Simulation summary

| Compound | Space group | Case | Theory | Remark | Result | measured |
|---|---|---|---|---|---|---|
| Pr2TiO5 | Pnma | evaluated at temperature T = 300 K | r²SCAN | - | median free path (heat carriers) 38 nm; median speed (heat carriers) 2.9 km/s; median lifetime (heat carriers) 12 ps | - |
| Sr2ScNbO6 (010) surface | P21/c | 5.7 Å slab | HSE03 | - | calculated smallest direct gap 4.339 eV | - |
| MnSO3 | R-3 | at 300 K | r2SCAN+U | - | frequency below which heat is carried in 100 nm grains (50%) 56 cm-1; frequency below which heat is carried in 100 nm grains (90%) 163 cm-1 | - |
| Cs4NiPdSbP3 | Imm2 | - | a fit to the RPA's screening (on r2SCAN's bands) | - | inverse range of the screening 1.13 Å⁻¹ | - |
| ScZr6Co2 | Immm | - | r²SCAN | - | states at the Fermi level per eV per atom of its element (Sc 3d) 1.27; states at the Fermi level per eV per atom of its element (Zr 4d) 1.16; states at the Fermi level per eV per atom of its element (Co 3d) 0.63 | - |
| Ti6RuSn2 | P-62m | - | r²SCAN | - | mean Bader charge (Ti) 1.00 e; mean Bader charge (Ru) -2.59 e; mean Bader charge (Sn) -1.70 e | - |
| ScNi6Ge4 | P-6m2 | - | r²SCAN | - | colour CIELAB (L*) 76; colour CIELAB (a*) 4; colour CIELAB (b*) 6; colour CIELAB (C*) 7 | - |
| CaZrBi | I4/mmm | - | r2SCAN+rVV10 | - | field gradient Vzz (Ca) -1.29 ×10²¹ V/m²; field gradient's asymmetry (Ca) 0.00; quadrupole coupling size (Ca) 1.28 MHz; highest NQR line (Ca) 0.274 MHz; field gradient Vzz (Zr) -4.91 ×10²¹ V/m²; field gradient's asymmetry (Zr) 0.82 | - |
| SnNTe | P21/c | - | r2SCAN+rVV10 | - | elastic constant (C46) -9.1 GPa | - |
| YMg2Au3 | P-3m1 | - | r²SCAN | - | states at Fermi level with spin-orbit coupling 0.41 per eV per atom | - |
| KLiSeF6 | P312 | - | HSE06 | - | calculated band gap 5.68 eV | - |
| Mg3HgS4 | P-43m | missing sulfur atom | HSE06 | further charges may be stable | transition level above valence band (+2/0) 1.63 eV; transition level below conduction band (+2/0) 1.35 eV | - |
| Tl2GeTeO6 | R3 | - | HSE06 | - | calculated least direct gap 3.24 eV; calculated band gap with spin-orbit coupling 3.04 eV; calculated least direct gap with spin-orbit coupling 3.13 eV | - |
| Zn2IrBr8 | C2/m | - | r2SCAN+rVV10 | - | energy above hull 30 meV/atom; cohesive energy 2.74 eV/atom; density 5.50 g/cm³; formation energy with spin-orbit coupling -0.665 eV/atom | - |
| hetaerolite (ZnMn2O4) | - | - | vdW-DF-cx | - | energy of formation -1.71 eV per atom | formation enthalpy = -1337 kJ/mol (hetaerolite, 298.15 K) |
| LaInTe2 | Amm2 | hole carriers | HSE06 with spin–orbit coupling | - | Seebeck coefficient at 900 K (doping 1e+18 per cm³) -53 μV/K; Seebeck coefficient at 900 K (doping 1e+19 per cm³) 198 μV/K; Seebeck coefficient at 900 K (doping 1e+20 per cm³) 189 μV/K; Seebeck coefficient at 900 K (doping 1e+21 per cm³) 84 μV/K | - |
| Pb3ZrTi2O9 | Cm | - | r²SCAN | signs depend on the cell's orientation | electrons' part of the Pockels coefficient (r13) -1.06 pm/V; electrons' part of the Pockels coefficient (r62) 1.36 pm/V; electrons' part of the Pockels coefficient (r33) 1.38 pm/V; electrons' part of the Pockels coefficient (r11) 1.32 pm/V; electrons' part of the Pockels coefficient (r53) 0.22 pm/V; electrons' part of the Pockels coefficient (r42) 0.91 pm/V | - |
| Ru4AlSi3 | Im-3m | - | r²SCAN | - | density 8.60 g/cm³; energy above competing phases 12 meV/atom; cohesive energy 6.07 eV/atom; states at Fermi level 0.16 per eV per atom | - |
| Na6FeF8 | Immm | - | HSE06 | - | calculated least direct gap 3.77 eV | - |
| Rb2HgAuI6 | C2/m | - | r2SCAN+rVV10 | - | energy above hull 41 meV/atom; cohesive energy 2.28 eV/atom; density 5.38 g/cm³; formation energy with spin-orbit coupling -0.776 eV/atom | - |
| AgNi2GaF8 | Cmmm | - | PBEsol | - | net moment 0.33 μB per atom | - |
| NiPS | Pbcn | - | r2SCAN+rVV10 | - | bulk modulus 75 GPa | - |
| SnGe2S6 | C2/c | - | r2SCAN+rVV10 | - | mean electron mass 0.59 electron masses | - |
| In5GaAs3PSb2 | P1 | (010)-plane biaxial strain: +2.4% | PET-MAD-S 1.6 (machine-learned potential) | - | lowest optical phonon at the zone centre (negative if imaginary) 46.48 cm⁻¹ | - |